LuOCl in P4/nmm, (001) surface | r2SCAN+rVV10 | E_surf 0.29 J/m2
trigonal AlBPSb in P3m1, no. 156 | PET-OMAD-S (machine-learned potential) | elastic stiffness coefficient c44 33.89 GPa | Poisson's ratio from the Hill-averaged bulk and shear moduli 0.264 | calculated Vickers hardness (empirical relation) 7.392 GPa | longitudinal sound speed in the polycrystalline material 6.082 km s⁻¹ | transverse sound velocity vt of the polycrystalline aggregate 3.446 km s⁻¹ | Debye temperature from elastic wave velocities 426.2 K